DFT results

We ran r2SCAN meta-GGA on the Sr-In-Sn compound Sr3In3Sn8 (space group Immm) and found that its reflectance at a wavelength of 450 nm is 67 %, its reflectance at a wavelength of 550 nm is 67 %, its reflectance at a wavelength of 633 nm is 67 % and its reflectance at a wavelength of 650 nm is 68 %. We ran r2SCAN meta-GGA on KPaP2O8 (space group P-3) and found that its hole effective mass in the ab plane is 4.3 m0 and its hole effective mass along c is 3.5 m0. We ran r2SCAN+U on the (101) surface of zinc nickel oxide ZnNi4O5 (space group C2/m) (ZnNi4O5 termination above ZnNi4O5) and found that its E_surf is 1.07 J/m^2. When cubic silicon hexaboride is calculated with DFT-LDA (remark: from a calculation that gave no moduli), the second-order elastic constant C11 is 434 GPa, the second-order elastic constant C12 is 25.4 GPa, the second-order elastic constant C13 is 25.4 GPa, the second-order elastic constant C33 is 434 GPa, the second-order elastic constant C44 is -11.6 GPa and the second-order elastic constant C66 is -11.6 GPa.